r2SCAN gives Sc3CoRh2 in P4/mmm a log moment slope with log volume of 2.35.

r2SCAN predicts that Cr<sub>2</sub>As<sub>3</sub> in No. 12 has a log moment slope with log volume of 0.95 and a hydrostatic bulk modulus of 84.3 GPa.

r2SCAN gives NbCoNi2 in Amm2 a log moment slope with log volume of 8.24 and a hydrostatic bulk modulus of 208 GPa.

r2SCAN predicts that Ni6PdPt in P4/mmm has a log moment slope with log volume of 0.76 and a hydrostatic bulk modulus of 214 GPa.

r2SCAN gives PrGa in Cmcm (remark: 4f moments left out) a log moment slope with log volume of 1.88 and a hydrostatic bulk modulus of 56.3 GPa.

r2SCAN gives CaMnFeP<sub>2</sub> in No. 119 a log moment slope with log volume of 0.92 and a hydrostatic bulk modulus of 41.2 GPa.

r2SCAN gives CaYRu<sub>4</sub> in No. 216 a log moment slope with log volume of 3.72.

r2SCAN+rVV10 predicts that Sr<sub>6</sub>In<sub>2</sub>NF in No. 225 has a log moment slope with log volume of 0.53 and a hydrostatic bulk modulus of 36.0 GPa.

r2SCAN predicts that CaIr<sub>2</sub>Si in No. 141 has a log moment slope with log volume of 1.81 and a hydrostatic bulk modulus of 158 GPa.

r2SCAN gives YbFeGe in No. 12 a log moment slope with log volume of 0.04 and a hydrostatic bulk modulus of 49.5 GPa.

r2SCAN+U gives Mn2Si2O7 in C2/m a log moment slope with log volume of 0.21 and a hydrostatic bulk modulus of 107 GPa.

r2SCAN gives CoTi<sub>3</sub>S<sub>6</sub> in No. 163 a log moment slope with log volume of 1.38 and a hydrostatic bulk modulus of 69.5 GPa.

r2SCAN predicts that Y<sub>4</sub>NiSe<sub>2</sub>S in No. 10 has a log moment slope with log volume of 2.69 and a hydrostatic bulk modulus of 75.1 GPa.

r2SCAN+U predicts that α-cobalt pyrophosphate has a log moment slope with log volume of 0.01 and a hydrostatic bulk modulus of 129 GPa.

r2SCAN gives Sc<sub>6</sub>GaSb<sub>2</sub> in No. 189 a log moment slope with log volume of 0.28 and a hydrostatic bulk modulus of 75.2 GPa.

r2SCAN predicts that Sr<sub>6</sub>Ga<sub>2</sub>N in No. 14 has a log moment slope with log volume of 0.18 and a hydrostatic bulk modulus of 19.6 GPa.